- gamma-germanium selenide [P6$_{3}$mc]: r2SCAN+D4 energy cost of exfoliation per unit area (ΔE$_{exf}$) 24.4 meV Å⁻²
- YFeBr [P-3m1]: r2SCAN+rVV10 energy cost of exfoliation per unit area (ΔE$_{exf}$) 14.4 meV Å⁻²